r²SCAN+U gives monoclinic CrNbO4 in P2/c a distance to the next valence band of its spin of 0.12 eV. DFT (r2SCAN) gives monoclinic Zn2Si2As3P in C2 an electronic permittivity by r2SCAN of 10.58. r²SCAN+rVV10 shifted to the HSE06 gap gives Au3(AsF6)2F6 in P21/c a refractive index at 589 nm (nearly perpendicular to the bc plane) of 1.58, a refractive index at 589 nm (along b) of 1.80 and a refractive index at 589 nm (at 8° from c) of 1.85. DFT (r2SCAN) gives Cr3Ni2N in P4132 a shear modulus of 108 GPa, a Young's modulus of 263 GPa, a Poisson ratio of 0.22, a density of 7.38 g/cm³, a hydrostatic bulk modulus of 155 GPa and a universal anisotropy index of 0.10. DFT (r2SCAN) predicts that orthorhombic Sc3RhZn2 in Cmmm has a colour CIELAB (L*) of 74, a colour CIELAB (a*) of 2, a colour CIELAB (b*) of 4 and a colour CIELAB (C*) of 4. r²SCAN+rVV10 gives Ga3ThBr7 in Cm an electrons per atom (filled shells, Ga 4s) of 1.9, a band centre from the valence band top (filled shells, Ga 4s) of -2.81 eV, an electrons per atom (filled shells, Ga 4p) of 0.9, an electrons per atom (filled shells, Th 6d) of 2.1, an electrons per atom (filled shells, Th 5f) of 0.6 and a band centre from the valence band top (filled shells, Th 5f) of -1.55 eV. DFT (r2SCAN) gives Heusler Ni2TiIn a permittivity at 633 nm (ε1) of 5.8 and a permittivity at 633 nm (ε2) of 22. r²SCAN + spin-orbit coupling gives TlCrSnS4 in Pm a magnetic anisotropy constant of 0.018 MJ/m³ and a magnetic anisotropy energy of 0.020 meV per magnetic atom. r²SCAN+rVV10 gives LaBiOTe2 in P4/nmm a field gradient Vzz (La) of 13.3 ×10²¹ V/m², a field gradient's asymmetry (La) of 0.00, a quadrupole coupling size (La) of 66.4 MHz, a highest NQR line (La) of 14.2 MHz, a field gradient Vzz (Bi) of -21.7 ×10²¹ V/m² and a field gradient's asymmetry (Bi) of 0.00. DFT (r2SCAN) gives YSc2 in Cmcm an absorption of a small sphere in water (400 to 700 nm) of 19 μm²/μm³ and an absorption of a small sphere in water (700 to 1350 nm) of 5.8 μm²/μm³. DFT (r2SCAN) predicts that rhombohedral Dy3YSe6 in R-3 has a volume of 29.1 Å³/atom. WC gives a (010)-oriented orthorhombic Mg4La2PtPd surface in Amm2 (thickness t = 4.3 Å) a work function of 2.13 eV. r²SCAN+rVV10 predicts that amorphous Zr58Si23Ti19 oxide (remark: a learned potential made the glass; this method failed its lab check; its conductivities tend to be low) has a Allen-Feldman thermal conductivity (100 K) of 0.441 W/(m K), a Allen-Feldman thermal conductivity (150 K) of 0.623 W/(m K), a Allen-Feldman thermal conductivity (200 K) of 0.754 W/(m K), a Allen-Feldman thermal conductivity (250 K) of 0.848 W/(m K), a Allen-Feldman thermal conductivity (400 K) of 1.00 W/(m K) and a Allen-Feldman thermal conductivity (500 K) of 1.05 W/(m K). r²SCAN+U gives tetragonal SrLaNiO4 in I4mm a volume of 13.0 Å³/atom. hybrid DFT (HSE06) gives tetragonal NiPtAl2 in P4/mmm a lowest optical phonon at the zone centre (negative if imaginary) of 94.72 cm⁻¹. r²SCAN+rVV10 gives monoclinic AuAlTe in C2/m (T = 600 K) a median free path (heat carriers) of 19 nm, a median speed (heat carriers) of 1.7 km/s and a median lifetime (heat carriers) of 10 ps.